Simulation summary

cubic Cs₃VTe₄ [I4̄3m, #217] | HSE03 | cell volume V: 777.5 Å³ | number of atoms in the cell: 16 | volume per atom: 48.60 Å³
tetragonal germanium disulfide [P4₁2₁2, #92] | SevenNet-0 (machine-learned potential) | conventional cell volume (12 atoms): 300.4 Å³
trigonal Li₂YS₂ [P3̄m1, #164] | r2SCAN+rVV10 | volume of the unit cell: 87.15 Å³ | number of atoms in the cell: 5
D1a WNi₄ | CHGNet 0.3.0 (machine-learned potential) | unit cell volume (10 atoms): 116.8 Å³
orthorhombic aluminum arsenate [C222₁, #20] | PBEsol | conventional cell volume (24 atoms): 371.2 Å³
tetragonal Hg₃ZnSe₄ [I4̄2m, #121] | Stillinger-Weber (force field) | unit cell volume: 427.5 Å³ | number of formula units Z: 2
vysotskite (PdS) [P42/m] | PBEsol | unit cell volume (16 atoms): 269.7 Å³ | volume per atom: 16.86 Å³
orthorhombic Ti₃NbIn₂ [Cmmm, #65] | r2SCAN | cell volume V (Z = 4): 441.8 Å³ | volume per atom: 18.41 Å³